## CdV2Te4 (space group C2/m)
r2SCAN+rVV10 results
remark: another spin order may be lower
magnetic moment: 4.02 μB/formula unit

## Rb2CuSb (space group Cmcm)
r2SCAN meta-GGA results
magnetic moment: 0.00 μB/formula unit

## Li2Ca2BN3 (space group P63/mmc)
r2SCAN meta-GGA results
magnetic moment: 0.00 μB/formula unit

## CaCuF4 (space group Cmc21)
r2SCAN meta-GGA results
magnetic moment: 0.00 μB/formula unit

## Sc3Hf3MnTe2 (space group P-62m)
r2SCAN meta-GGA results
magnetic moment: 3.14 μB/formula unit

## Y3Sc4Ga4 (space group Immm)
r2SCAN meta-GGA results
magnetic moment: 0.00 μB/formula unit

## CsCrF4 (space group C2/c)
r2SCAN+U+rVV10 results
remark: the magnetic order is undecided
magnetic moment: 3.0 μB/formula unit

## Na2Ti6C3O6 (space group C2/m)
r2SCAN meta-GGA results
magnetic moment: 0.00 μB/formula unit

## Co2TaAl (space group Fm-3m)
r2SCAN meta-GGA results
magnetic moment: 2.0 μB/formula unit

## TaNi5Cu2 (space group I4/mmm)
r2SCAN meta-GGA results
magnetic moment: 0.00 μB/formula unit

## ZnGa2As2 (space group Pmn21)
r2SCAN+rVV10 results
magnetic moment: 0.00 μB/formula unit

## Pr3NiTe (space group P21/m)
r2SCAN meta-GGA results
remark: 4f moments left out
magnetic moment: 0.00 μB/formula unit

## CsC2N3 (cesium dicyanamide) (space group Imm2)
r2SCAN meta-GGA results
magnetic moment: 0.00 μB/formula unit

## Sr3Ga3TaSi2O14 (space group P321)
HSE06 hybrid DFT results
magnetic moment: 0.00 μB/formula unit

## SrPd(SO4)2 (space group R-3)
r2SCAN meta-GGA results
magnetic moment: 0.00 μB/formula unit

## Fe7Co (space group P2/m)
DFT (PBEsol) results
magnetic moment: 18.89 μB/formula unit

## Pb3Nb4O13 (space group R3m)
r2SCAN meta-GGA results
magnetic moment: 0.00 μB/formula unit

## Zn2InGaO5 (space group P63/mmc)
HSE06 hybrid DFT results
magnetic moment: 0.00 μB/formula unit

## YAuTe2 (space group Cm)
r2SCAN meta-GGA results
magnetic moment: 0.00 μB/formula unit

## Nb2CoNi3Si4 (space group C222)
r2SCAN meta-GGA results
remark: another spin order may be lower
magnetic moment: 1.33 μB/formula unit

## InMoO3 (space group Pnma)
r2SCAN+U results
magnetic moment: 0.00 μB/formula unit

## NdBiO4 (space group C2/c)
r2SCAN meta-GGA results
remark: 4f moments left out
magnetic moment: 0.00 μB/formula unit

## CaEuCu2Sb2 (space group P-3m1)
r2SCAN meta-GGA results
magnetic moment: 7.0 μB/formula unit

## Mn5F12 (space group P-1)
r2SCAN meta-GGA results
magnetic moment: 0.00 μB/formula unit